Simulation summary

Task: estimate the PBEsol+DMFT result for Sc2CoAs (Amm2) (-2.4% biaxial strain in the (010) plane).
Answer: coefficient of the T-linear term in the electronic heat capacity 11.360 mJ/(mol K²)

Task: estimate the DFT (r2SCAN) result for Ga₅Sc (Cmmm).
Answer: E above hull 127 meV/atom, cohesive energy of the solid 3.25 eV atom⁻¹, D(EF) 0.48 per eV per atom, Sommerfeld constant without mass enhancement 6.72 mJ/(mol K²) and crystallographic density Dx 6.29 g/cc